formula  space group  theory  calculated energy band gap [eV]
Au4In3Sn3Sb2  R3m  HSE06  0.0